Calculated properties

crystal; space group; system; method; remark; result
C36H42O2; P-1; -; r2SCAN+rVV10; -; "distance to the convex hull 99 meV per atom; energy of cohesion 4.90 eV/atom; mass density 1.33 g/cm3"
Sc4Au2CuGa; R-3m; -; r²SCAN; -; "unit cell dimension a 4.730 Å; unit-cell parameter c 23.18 Å; mass density 7.842 g/cm3; average nearest-neighbour interatomic distance 2.860 Å; shortest interatomic distance d_min 2.849 Å"
Mg3Ga4O9; Cmm2; -; HSE06; -; enthalpy of formation -2.15 eV/atom
Ir2(SO4)3; R-3; -; r²SCAN; -; second-order elastic constant C15 8.9 GPa
Lu2Ti4O11; C2/c; Mg on Lu's site, in the growth that favours it most; r2SCAN with HSE06 band edges; further charges may be stable; "defect formation energy ΔHD,q (q = +1, EF = EV) 1.36 eV; defect formation energy ΔHD,q (q = -1, EF = EV) 3.20 eV"
cubic K2PtBr6; -; -; r2SCAN+rVV10 shifted to the HSE06 gap; -; "direct optical absorption coefficient α at λ = 589 nm 0.00 per μm; ideal solar conversion efficiency of a 0.5 micron thick PV cell without phonon-assisted absorption 8.1 %"
CaAu8Ga2; C2/m; -; r²SCAN; -; "intensity reflection coefficient at 450 nm 69 %; intensity reflection coefficient at 550 nm 72 %; intensity reflection coefficient at 633 nm 73 %; intensity reflection coefficient at 650 nm 73 %"
Ba4PdO6; R-3c; -; r²SCAN; -; me* 4.00 m_0
B2 RhGa; Pm-3m; -; r2SCAN with spin–orbit coupling; The undoped crystal's own electrons and holes change the coefficient by 10 μV/K or more up to 10²¹ per cm³ at 300 K, up to 10²¹ at 600 K and up to 10²¹ at 900 K, and the second set's often at heavier doping and lower temperature too. Those values, of which some even have their sign reversed, hang on the overlap, and on giving electrons and holes the same relaxation time. HSE06 gives these bands no gap; "undoped Seebeck coefficient at 300 K -4 μV K⁻¹; undoped Seebeck coefficient at 600 K -9 μV K⁻¹; undoped Seebeck coefficient at 900 K -14 μV K⁻¹"
Ba2La2O5; Pnma; -; r2SCAN shifted to the HSE06 gap; -; "direct-transition absorption onset at α = 1 × 10⁴ cm⁻¹ 4.72 eV; theoretical blueshift of the absorption onset from the bandgap 0.80 eV; direct-transition absorption onset at α = 10 × 10⁴ cm⁻¹ 5.38 eV; direct optical absorption coefficient α at λ = 589 nm 0.00 per μm; ideal solar conversion efficiency of a 0.5 micron thick PV cell without phonon-assisted absorption 0.0 %"
RbVP2S7; C2; (1 0 -1) surface plane, outermost layer S, subsurface P, S, S and RbVS; r2SCAN+rVV10; -; tensile surface stress τ averaged over in-plane directions -0.3 N/m
CaMgPb2P4; I-42m; -; SCAN+rVV10; doubtful: it includes the strain energy of another functional's geometry; energy relative to the ordered I-4 structure 25.35 meV per atom